compound, symmetry, method, result
NiAl2Cl8, C2/m, r2SCAN+rVV10, unit cell volume (22 atoms) 541.6 Å³
LuCoGe, Pnma, r2SCAN meta-GGA, volume of the conventional unit cell 200.0 Å³; number of atoms in the cell 12; volume per atom 16.67 Å³
Sc3Cu2Ag3, P-62m, DFT (PBEsol), volume of the unit cell (8 atoms) 139.8 Å³; volume per atom 17.47 Å³
FeO, C2/c, r2SCAN+U, cell volume 82.40 Å³; number of formula units Z 4
Mg3N2, Ia-3, r2SCAN meta-GGA, unit cell volume (Z = 16) 976.0 Å³; volume per atom 12.20 Å³
TlTaSe3, P6_3mc, HSEsol, cell volume V 265.9 Å³; number of atoms in the cell 10
1T-TiSe2, -, PBE+D3(BJ), unit cell volume 61.38 Å³; number of atoms in the cell 3
fergusonite LuNbO4, C2/c, r2SCAN meta-GGA, unit cell volume (24 atoms) 284.6 Å³
Ge4ZrNbTi2O16, I222, DFT (PBEsol), volume of the conventional unit cell (Z = 2) 557.6 Å³
SrFe2O3, Cmmm, DFT (PBEsol), cell volume 152.2 Å³; number of atoms in the cell 12
Pt, -, GFN1-xTB (tight binding), volume of the unit cell 69.25 Å³; number of atoms in the cell 4; volume per atom 17.31 Å³
PbV12O30, P1, r2SCAN+U, unit-cell volume (43 atoms) 537.1 Å³; volume per atom 12.49 Å³